Cu2MgSiSeS3 (space group Cm)
functional: r2SCAN meta-GGA
nearest neighbours (Si–S): 2.15 Å
nearest neighbours (Si–Se): 2.28 Å
nearest neighbours (Cu–S): 2.29 Å
nearest neighbours (Mg–S): 2.46 Å

NiFeTeO6 (space group P4_2nm)
functional: r2SCAN+U
nearest neighbours (Te–O): 1.90 Å
nearest neighbours (Ni–O): 1.94 Å
nearest neighbours (Fe–O): 1.97 Å

Fr2NbF6 (space group C2/m)
functional: r2SCAN meta-GGA
nearest neighbours (Nb–F): 1.95 Å
nearest neighbours (Fr–F): 3.21 Å

Nb12GaSn3 (space group Pmmm)
functional: r2SCAN meta-GGA
nearest neighbours (Nb–Nb): 2.51 Å
nearest neighbours (Nb–Ga): 2.87 Å
nearest neighbours (Nb–Sn): 2.94 Å